DFT results

With r2SCAN-L, we obtain for Na2SbTe4Y (space group No. 10) (remark: doubtful) an effective mass of electrons of 0.22 m_e.
With r2SCAN, we obtain for Zr3ZnC (space group Cmcm) a formation energy from the elements of -0.6 eV per atom.
With r2SCAN, we obtain for Mg2Ni9Pr (space group No. 166) a bulk elastic modulus of 143 GPa.
With r2SCAN, we obtain for IrPt2Sb6 (space group No. 162) an absorptive part of the interband relative permittivity at 0.5 eV of 25, an absorptive part of the interband relative permittivity at 0.75 eV of 19, an absorptive part of the interband relative permittivity at 1 eV of 10, an absorptive part of the interband relative permittivity at 1.25 eV of 15, an absorptive part of the interband relative permittivity at 1.5 eV of 19 and an absorptive part of the interband relative permittivity at 2 eV of 32.
Calculations on Ca2ScGaO (space group P4/mmm) with r2SCAN yield a main component Vzz of the EFG tensor at Ca of -2.25 ×10²¹ V/m², a (Vxx − Vyy)/Vzz at the Ca site of 0.50, a Ca NQCC (absolute value) of 2.22 MHz, a highest Ca NQR frequency of 0.463 MHz, a main component Vzz of the EFG tensor at Sc of -3.25 ×10²¹ V/m² and a (Vxx − Vyy)/Vzz at the Sc site of 0.00.
Calculations on tellurobismuthite (Bi2Te3) (uniaxially strained by +3% along [11-20]) with GFN1-xTB (tight binding) yield a wavenumber of the lowest-lying optical phonon at the Brillouin zone centre (negative if imaginary) of 37.55 1/cm.
Calculations on a defect pair of an aluminum-on-zinc substitution and an aluminum-on-zinc substitution in cubic SeZn with r2SCAN yield a relative energy of the most stable configuration found at 5.67 Å separation (q = +2, closest pair set to zero) of -0.13 eV.
Calculations on CNb2 (space group No. 60) with r2SCAN yield a G of 118 GPa and a Young's modulus of 306 GPa.